crystal, symmetry, functional, result
cubic CaLa, Pm-3m, r²SCAN, unit-cell volume (Z = 1) 80.36 Å³
orthorhombic ordered Al0.8Ga0.2N, Immm, HSE, unit-cell volume 168.5 Å³; number of atoms in the cell 20
trigonal PdNi3In6, P3m1, SevenNet-0 (machine-learned potential), unit-cell volume (Z = 1) 187.1 Å³
monoclinic LiLa2ReO6, P21/c, r²SCAN, unit-cell volume (20 atoms) 250.0 Å³